{"compound": "YFe2CmO6", "space_group": "Pmc2_1, orthorhombic", "method": "r²SCAN+U shifted to the HSE06 gap", "refractive index extrapolated to infinite wavelength": 2.23, "high-frequency relative permittivity": 4.98, "n(589 nm)": 2.32, "zero-frequency electronic birefringence Δn(0)": 0.039, "birefringence (λ = 589 nm)": 0.046, "νd": 19}
{"compound": "TiPt4Zn2Ga", "space_group": "P4/mmm, tetragonal", "method": "r2SCAN", "elastic shear modulus [GPa]": 46.2, "modulus of elasticity [GPa]": 129, "lateral contraction ratio ν": 0.39, "volumetric mass density [g/cm^3]": 14.5, "modulus of hydrostatic compression [GPa]": 199, "universal anisotropy index (5G_V/GR + KV/KR − 6)": 11}
{"compound": "Sc15IrW16N48", "space_group": "P1", "method": "r2SCAN", "volumetric mass density [g/cm^3]": 8.05, "cohesive energy of the solid [eV atom⁻¹]": 6.34}
{"compound": "Tl2C2O4", "space_group": "P21/c", "system": "holes", "method": "HSE06 + SOC", "peak thermoelectric power factor per relaxation time at 300 K [×10¹⁰ W/(m K² s)]": 16, "peak thermoelectric power factor per relaxation time at 600 K [×10¹⁰ W/(m K² s)]": 32, "peak thermoelectric power factor per relaxation time at 900 K [×10¹⁰ W/(m K² s)]": 38}
{"compound": "Rh2NiAl3", "space_group": "P4/mmm, tetragonal", "method": "optB88-vdW", "cell volume per atom [Å3/atom]": 13}
{"compound": "ordered FrAu3Se1.5S0.5", "space_group": "Cm, monoclinic", "method": "PET-MAD-S 1.6+D3(BJ) (machine-learned potential)", "remark": "doubtful: it relaxed to a cell whose proportions differ from the given one's by over 8%", "θD from the mean sound velocity [K]": 105.1}
{"compound": "Mn3ZnS2Te2", "space_group": "R3m, rhombohedral", "method": "r2SCAN", "remark": "not the ground state", "net spin moment [μ_B/atom]": 1.9}
{"compound": "TiSn9O20", "space_group": "C2/m, monoclinic", "method": "r2SCAN", "formation enthalpy [eV atom⁻¹]": -2.0}
{"compound": "Ruddlesden-Popper SrSm2Al2O7", "method": "r2SCAN", "Fröhlich coupling constant α for electrons": 2.26, "polaron binding energy E_pol (electron) [meV]": 158, "effective mass of the electron polaron [m_0]": 0.93}
{"compound": "Sr(BF4)F", "space_group": "C2/c, monoclinic", "method": "r2SCAN", "effective mass of electrons [m_0]": 0.67}
{"compound": "ordered PbSnSe0.5S0.5Te", "space_group": "Pm, monoclinic", "method": "vdW-DF-cx", "formation enthalpy [eV atom⁻¹]": -0.4}
{"compound": "ordered CdSe0.5S0.5", "space_group": "P3m1, trigonal", "method": "r²SCAN+rVV10", "hull distance [meV atom⁻¹]": 7, "cohesive energy of the solid [eV atom⁻¹]": 2.86, "volumetric mass density [g/cm^3]": 5.23}